Computed values

We ran r2SCAN+rVV10 on orthorhombic thallium bromide and found that its net magnetization is 0.00 Bohr magnetons per atom.

When SrZn2SbAs [P3m1] is calculated with DFT (r2SCAN), the net magnetization is 0.00 Bohr magnetons per atom.

We ran DFT (PBE) on barium diselenide (BaSe<sub>2</sub>) [C2/c] and found that its net magnetization is 0.00 Bohr magnetons per atom.

When Cr<sub>2</sub>OF<sub>5</sub> [C2] is calculated with r2SCAN+U+rVV10 (remark: the magnetic order is undecided), the net magnetization is 0.62 Bohr magnetons per atom.

We ran DFT (r2SCAN) on KCdScTe<sub>3</sub> [Cmcm] and found that its net magnetization is 0.00 Bohr magnetons per atom.

When Li<sub>2</sub>BaBi<sub>2</sub> [I4/mmm] is calculated with DFT (PBE), the net magnetization is 0.00 Bohr magnetons per atom.

We ran DFT (r2SCAN) on lithium pertechnetate (LiTcO<sub>4</sub>) [Cmcm] and found that its net magnetization is 0.00 Bohr magnetons per atom.

When LiPdCu<sub>6</sub> [P4/mmm] is calculated with DFT (r2SCAN), the net magnetization is 0.00 Bohr magnetons per atom.

We ran DFT (r2SCAN) on LiRhGe<sub>2</sub>O<sub>6</sub> [C2/c] and found that its net magnetization is 0.00 Bohr magnetons per atom.

When BaOs<sub>2</sub>P<sub>2</sub> [I4/mmm] is calculated with DFT (r2SCAN), the net magnetization is 0.00 Bohr magnetons per atom.

We ran HSEsol on K2HgSnTe4 [I-42m] and found that its net magnetization is 0.00 Bohr magnetons per atom.

We ran r2SCAN+D4 on vanadium oxyhydroxide (VO(OH)) [Pc] and found that its net magnetization is 0.50 Bohr magnetons per atom.

When Cs<sub>4</sub>Ag<sub>2</sub>F<sub>13</sub> [Cmmm] is calculated with DFT (r2SCAN), the net magnetization is 0.16 Bohr magnetons per atom.

We ran DFT (r2SCAN) on TiNiAs [Pnma] and found that its net magnetization is 0.00 Bohr magnetons per atom.

When cesium pentazolate (CsN<sub>5</sub>) [I4cm] is calculated with hybrid DFT (HSE06), the net magnetization is 0.00 Bohr magnetons per atom.

When Cs<sub>2</sub>CuNbTe<sub>4</sub> [Fddd] is calculated with r2SCAN+rVV10, the net magnetization is 0.00 Bohr magnetons per atom.

When AlVBPO<sub>8</sub> [P2] is calculated with DFT (r2SCAN), the net magnetization is 0.00 Bohr magnetons per atom.

When KAsSe<sub>2</sub> [C2/c] is calculated with r2SCAN+rVV10, the net magnetization is 0.00 Bohr magnetons per atom.

When ordered Au<sub>2</sub>Te<sub>0.3</sub>S<sub>0.7</sub> [P2] is calculated with HSEsol, the net magnetization is 0.00 Bohr magnetons per atom.

When MnRuH<sub>2</sub> [R-3m] is calculated with DFT (r2SCAN), the net magnetization is 0.00 Bohr magnetons per atom.

We ran r2SCAN+D4 on YCuS2 [P21/c] and found that its net magnetization is 0.00 Bohr magnetons per atom.

We ran r2SCAN+rVV10 on AgFeCl<sub>3</sub> [Cc] and found that its net magnetization is 0.00 Bohr magnetons per atom.

When CrV(BO<sub>3</sub>)<sub>2</sub> [R-3] is calculated with hybrid DFT (HSE06), the net magnetization is 0.50 Bohr magnetons per atom.

We ran r2SCAN+rVV10 on Tl<sub>2</sub>Pt<sub>3</sub>S<sub>4</sub> [Fmmm] and found that its net magnetization is 0.00 Bohr magnetons per atom.